| Formula | Symmetry | System | Theory | Defect formation enthalpy at mid-gap EF under the growth conditions most favourable to the defect [eV] |
|---|---|---|---|---|
| Cd3BeS4 | I-42m | Br on S's site | the study of a defect (r2SCAN, against HSE06's band edges) | 0.00 |